First-principles data

Task: estimate the r2SCAN with spin–orbit coupling result for C14H8Cd3N10S6 [P-1].
Answer: valence spin splitting 0.00 meV, valence spin splitting coefficient α 0.00 eV Å, conduction spin splitting 0.00 meV and conduction spin splitting coefficient α 0.00 eV Å

Task: estimate the r2SCAN with spin–orbit coupling result for 6-MnP4 [P-1].
Answer: valence spin splitting 0.00 meV, valence spin splitting coefficient α 0.00 eV Å, conduction spin splitting 0.00 meV and conduction spin splitting coefficient α 0.00 eV Å